Calculated properties

Compound, Symmetry, Theory, Stiffness matrix element C45 [GPa], Stiffness matrix element C46 [GPa], Stiffness matrix element C56 [GPa]
C8H2O3Br2, P-1, r²SCAN+rVV10, -7.7, -0.1, 0.2